According to r2SCAN meta-GGA, a (001) slab of V3Te4 [C2/m, #12] (terminated by Te over VTe) has an outer atoms move out from slab middle (Te) of 0.08 Å.

At the r2SCAN meta-GGA level, a (110) slab of cubic Zr3N4 (terminated by a half-occupied layer of Zr over ZrN) shows an outer atoms move out from slab middle (Zr) of -0.19 Å.

According to r2SCAN meta-GGA, the (110) surface of Ba2Pd5Ge4 [Cmce] (ending in Pd over Ge and Ba) has an outer atoms move out from slab middle (Pd) of -0.48 Å.

At the r2SCAN meta-GGA level, a (010) slab of Sc2Se2S [C2/m, #12] (terminated by ScSe2 over Sc2S2) shows an outer atoms move out from slab middle (Sc) of -0.29 Å and an outer atoms move out from slab middle (Se) of 0.07 Å.

At the r2SCAN meta-GGA level, a (11-20) slab of SrTa4O11 [P6322, #182] (terminated by 2 O over a half-occupied layer of O, 2 Ta, TaO2 and 2 O) shows an outer atoms move out from slab middle (O) of -0.08 Å.

According to r2SCAN meta-GGA, the (102) surface of SrZn4Ge3 [P4/mmm] (ending in Zn over Ge) has an outer atoms move out from slab middle (Zn) of -0.79 Å.

At the r2SCAN meta-GGA level, a (100) slab of α-Zr(SO4)2 (terminated by O (out of 3 O) over O, O, a half-occupied layer of S, 2 O (out of 3 O) and S) shows an outer atoms move out from slab middle (O) of 0.26 Å.

At the r2SCAN meta-GGA level, the (221) surface of LaMgB3O7 [Cmme] (ending in half a plane of O over B) shows an outer atoms move out from slab middle (O) of -0.06 Å.

At the r2SCAN meta-GGA level, the (101) surface of PtGe2 [Pnnm] (ending in Ge over Pt) shows an outer atoms move out from slab middle (Ge) of -0.18 Å.

According to r²SCAN+rVV10, the (101) surface of Cu2CdSnTe4 [I-42m] (ending in half a plane of Cd over Te) has an outer atoms move out from slab middle (Cd) of -1.74 Å.

At the r²SCAN+U level, a (110) slab of FeAlF5 [Immm, #71] (terminated by a half-occupied layer of F over F and FeAlF2) shows an outer atoms move out from slab middle (F) of -0.26 Å.

According to r2SCAN meta-GGA, a (11-20) slab of BiScV2O8 [P-3m1, #164] (terminated by 2 O over BiScV2O4) has an outer atoms move out from slab middle (O) of -0.13 Å.

At the r²SCAN+U level, a (100) slab of Sr3Ti2VO9 [C2/m, #12] (terminated by a half-occupied layer of O over SrTi) shows an outer atoms move out from slab middle (O) of 0.34 Å.

At the r2SCAN meta-GGA level, a (001) slab of La3GaOS5 [Pnma, #62] (terminated by GaS over S and La) shows an outer atoms move out from slab middle (S) of -0.40 Å and an outer atoms move out from slab middle (Ga) of -1.09 Å.

According to r2SCAN meta-GGA, a (111) slab of B2 ScMg (terminated by a half-occupied layer of Sc over Mg) has an outer atoms move out from slab middle (Sc) of -0.30 Å.

According to r2SCAN meta-GGA, a (103) slab of LaNi2Si2 [I4/mmm, #139] (terminated by Ni over Si) has an outer atoms move out from slab middle (Ni) of -0.41 Å.